Calculated properties

* ZrIrSn (P6̄2m, hexagonal): DFT (PBE) conventional cell volume 175.9 Å³, number of formula units Z 3, volume per atom 19.54 Å³